Calculated properties

r²SCAN gives PtSbSe (space group P2_13) an energy above hull of 22 meV/atom, a cohesive energy of 4.06 eV/atom, a states at Fermi level of 0.44 per eV per atom, an unenhanced Sommerfeld coefficient of 3.09 mJ/(mol K²), a density of 10.08 g/cm³ and a formation energy with spin-orbit coupling of -0.447 eV/atom.

PET-OMAD-S (machine-learned potential) predicts that ordered RuAl0.5Ga0.5 (space group P4/mmm) has a mean linear thermal expansion coefficient at 300 K of 9.444 10⁻⁶/K, a mean Grüneisen parameter at 300 K of 2.046, a heat capacity at constant pressure at 300 K of 46.50 J/(mol K) and an entropy at 298.15 K of 57.18 J/(mol K).

r²SCAN predicts that chromium tetraphosphide (CrP4) (space group C2/c) has an isochoric heat capacity (50 K) of 7.5 J/(mol K), an isochoric heat capacity (100 K) of 35.5 J/(mol K), an isochoric heat capacity (200 K) of 81.0 J/(mol K), an isochoric heat capacity (298 K) of 101.0 J/(mol K), an isochoric heat capacity (600 K) of 118.0 J/(mol K) and an isochoric heat capacity (1000 K) of 122.5 J/(mol K).

PBEsol+DMFT predicts that Sc2HfTiRu2Co2 (space group P4mm) (+3.38% [001]/[110] shear strain) has an electronic heat capacity coefficient γ of 9.928 mJ/(mol K²).

r²SCAN gives Y3IrPtAgIn3 (space group P-6) an energy above hull of 0.0 meV/atom, a cohesive energy of 4.74 eV/atom, a states at Fermi level of 0.62 per eV per atom, an unenhanced Sommerfeld coefficient of 13.05 mJ/(mol K²), a density of 9.32 g/cm³ and a formation energy with spin-orbit coupling of -0.818 eV/atom.

r²SCAN predicts that double perovskite strontium magnesium tungstate (Sr2MgWO6) (space group I4/m) has an isochoric heat capacity (50 K) of 39 J/(mol K), an isochoric heat capacity (100 K) of 92 J/(mol K), an isochoric heat capacity (200 K) of 160 J/(mol K), an isochoric heat capacity (298 K) of 195 J/(mol K), an isochoric heat capacity (600 K) of 232 J/(mol K) and an isochoric heat capacity (1000 K) of 243 J/(mol K).

r²SCAN predicts that melt-quenched amorphous Ni67Si33 (remark: a learned potential made the glass) has a vibrational entropy at 300 K of 3.25 k_B per atom and a zero-point energy of 43.4 meV/atom.

r²SCAN predicts that Sc3Rh2PtGa3 (space group P-62m) has an energy above hull of 47 meV/atom, a cohesive energy of 5.10 eV/atom, a states at Fermi level of 0.64 per eV per atom, an unenhanced Sommerfeld coefficient of 13.68 mJ/(mol K²), a density of 8.10 g/cm³ and a formation energy with spin-orbit coupling of -0.967 eV/atom.

r²SCAN gives Pt4Sn5 (space group P6_3/mmc) an energy above hull of 16 meV/atom, a cohesive energy of 4.87 eV/atom, a states at Fermi level of 0.31 per eV per atom, an unenhanced Sommerfeld coefficient of 6.57 mJ/(mol K²), a density of 12.04 g/cm³ and a formation energy with spin-orbit coupling of -0.508 eV/atom.

As measured, Au (Fm-3m) has a linear thermal expansion coefficient of 14.2 10⁻⁶/K (fcc, 293 K), a Grüneisen parameter of 2.9 (fcc, from thermal expansion, bulk modulus and heat capacity), a heat capacity of 25.6 J/(mol K) (300 K) and a standard entropy of 47.4 J/(mol K) (fcc, 298.15 K). PET-OMAD-S (machine-learned potential) gives fcc gold (Au) a mean linear thermal expansion coefficient at 300 K of 16.82 10⁻⁶/K, a mean Grüneisen parameter at 300 K of 3.373, a heat capacity at constant pressure at 300 K of 25.78 J/(mol K) and an entropy at 298.15 K of 48.52 J/(mol K).

PBEsol+DMFT predicts that infinite-layer CaCuO2 (-1% uniaxial strain parallel to [100]) has an electronic heat capacity coefficient γ of 3.840 mJ/(mol K²).

r²SCAN gives LaCo4Sb12 (space group Im-3) an energy above hull of 77 meV/atom, a cohesive energy of 3.37 eV/atom, a states at Fermi level of 0.36 per eV per atom, an unenhanced Sommerfeld coefficient of 14.4 mJ/(mol K²), a density of 7.88 g/cm³ and a formation energy with spin-orbit coupling of -0.223 eV/atom.

r²SCAN predicts that LaIr4Zn (space group P-6m2) has an energy above hull of 0.0 meV/atom, a cohesive energy of 6.15 eV/atom, a states at Fermi level of 0.72 per eV per atom, an unenhanced Sommerfeld coefficient of 10.20 mJ/(mol K²), a density of 15.33 g/cm³ and a formation energy with spin-orbit coupling of -0.507 eV/atom.

PBEsol+DMFT gives ZrNi2Si2 (space group I4/mmm) an electronic heat capacity coefficient γ of 6.365 mJ/(mol K²).

PET-OMAD-S (machine-learned potential) predicts that MgCd3Se4 (space group P-43m) has a mean linear thermal expansion coefficient at 300 K of 3.736 10⁻⁶/K, a mean Grüneisen parameter at 300 K of 0.388, a heat capacity at constant pressure at 300 K of 190.88 J/(mol K) and an entropy at 298.15 K of 329.20 J/(mol K).

r2SCAN+rVV10 gives LaAgTe2 (space group P2_1/c) a vibrational entropy (50 K) of 36.0 J/(mol K), a vibrational entropy (100 K) of 85.6 J/(mol K), a vibrational entropy (200 K) of 148.8 J/(mol K), a vibrational entropy (298 K) of 187.6 J/(mol K), a vibrational entropy (600 K) of 256.4 J/(mol K) and a vibrational entropy (1000 K) of 307.2 J/(mol K).

r2SCAN+U predicts that Cr(BF4)F (space group C2/c) has an isochoric heat capacity (50 K) of 38.5 J/(mol K), an isochoric heat capacity (100 K) of 67.2 J/(mol K), an isochoric heat capacity (200 K) of 103.6 J/(mol K), an isochoric heat capacity (298 K) of 126.0 J/(mol K), an isochoric heat capacity (600 K) of 156.1 J/(mol K) and an isochoric heat capacity (1000 K) of 167.3 J/(mol K).

r²SCAN predicts that Hf2N2S (space group P6_3/mmc) has a vibrational entropy (50 K) of 7.5 J/(mol K), a vibrational entropy (100 K) of 28.5 J/(mol K), a vibrational entropy (200 K) of 71.5 J/(mol K), a vibrational entropy (298 K) of 107.0 J/(mol K), a vibrational entropy (600 K) of 182.5 J/(mol K) and a vibrational entropy (1000 K) of 243.5 J/(mol K).

r²SCAN predicts that VRhPt2 (space group Ama2) has an energy above hull of 14 meV/atom, a cohesive energy of 5.85 eV/atom, a states at Fermi level of 0.76 per eV per atom, an unenhanced Sommerfeld coefficient of 7.16 mJ/(mol K²), a density of 15.81 g/cm³ and a formation energy with spin-orbit coupling of -0.475 eV/atom.

r2SCAN+rVV10 predicts that VTe2 (space group C2/m) has an energy above hull of 99 meV/atom, a cohesive energy of 3.76 eV/atom, a states at Fermi level of 0.47 per eV per atom, an unenhanced Sommerfeld coefficient of 3.36 mJ/(mol K²), a density of 6.55 g/cm³ and a formation energy with spin-orbit coupling of -0.446 eV/atom.

r²SCAN gives BaCaAl (space group I4mm) an energy above hull of 75 meV/atom, a cohesive energy of 2.69 eV/atom, a states at Fermi level of 0.36 per eV per atom, an unenhanced Sommerfeld coefficient of 2.52 mJ/(mol K²) and a density of 2.99 g/cm³.

r²SCAN predicts that ScPt2Ga (space group P63/mmc) has an energy above hull of 7 meV/atom, a cohesive energy of 5.66 eV/atom, a states at Fermi level of 0.59 per eV per atom, an unenhanced Sommerfeld coefficient of 5.52 mJ/(mol K²), a density of 12.29 g/cm³ and a formation energy with spin-orbit coupling of -1.082 eV/atom.

r²SCAN gives Pd8P (space group I4/mmm) an energy above hull of 179 meV/atom, a cohesive energy of 4.10 eV/atom, a states at Fermi level of 1.18 per eV per atom, an unenhanced Sommerfeld coefficient of 25.11 mJ/(mol K²) and a density of 11.13 g/cm³.

r2SCAN, harmonic predicts that LuCuSe2 (space group P3m1) has a ratio of the lowest phonon gap's upper edge to its lower (1 if there is no gap) by r2SCAN of 1, a zero-point energy by r2SCAN of 24.1 meV per atom and a vibrational entropy at 298 K by r2SCAN of 158.8 J/(mol K).